DFT results

r2SCAN predicts that Hf2V3P2 [C2/m] has a magnetic moment of 0.00 μ_B/atom.